DFT results

BaRh3PbBi (space group P-6m2) / r2SCAN meta-GGA / unit-cell volume 134.7 Å³ / number of atoms in the cell 6
half-Heusler HfCoSb (space group F-43m) / DFT (PBE) / unit-cell volume (Z = 4) 223.8 Å³ / volume per atom 18.65 Å³
ilmenite-type zinc tin trioxide (space group R3̄) / DFT (PBEsol) / conventional cell volume (hexagonal axes, 30 atoms) 343.6 Å³ / volume per atom 11.45 Å³
hexagonal U-Zr compound U₂Zr (space group P6/mmm) / LAK / unit cell volume 65.34 Å³ / number of formula units Z 1
trigonal Cd₃MgSTe₃ (space group P3m1) / r2SCAN meta-GGA / unit cell volume (8 atoms) 256.4 Å³
orthorhombic Er-Rh-Ga compound Er₃Rh₃Ga₈ (space group Immm) / r2SCAN meta-GGA / unit cell volume (Z = 2) 490.3 Å³
tetragonal gallium(III) arsenate (GaAsO₄) (space group I4₁/amd) / PBEsol+D3 / unit cell volume 254.4 Å³ / number of formula units Z 4
orthorhombic Pd-Ag-Sn compound Pd₂Ag₂Sn₃ (space group Amm2) / DFT (PBEsol) / cell volume (14 atoms) 280.8 Å³
Sr2TiSnO6 (space group P4/mmm) / PET-OMAD-S (machine-learned potential) / cell volume V (Z = 1) 125.7 Å³ / volume per atom 12.57 Å³
CoPt2Ni (space group R3m) / EAM (force field) / cell volume V (hexagonal axes) 156.7 Å³ / number of atoms in the cell 12 / volume per atom 13.06 Å³
monoclinic Nb₂PdS₅ (niobium palladium sulfide) (space group C2/m) / r2SCAN meta-GGA / unit-cell volume (32 atoms) 616.0 Å³ / volume per atom 19.25 Å³
orthorhombic Ba₂AgTe (barium silver telluride) (space group Cmcm) / r2SCAN+rVV10 / conventional cell volume (16 atoms) 643.2 Å³